Task: estimate the PET-OMat-S (machine-learned potential) result for Mn2V (I4/mmm).
Answer: unit cell volume 69.32 Å³, number of formula units Z 2 and volume per atom 11.55 Å³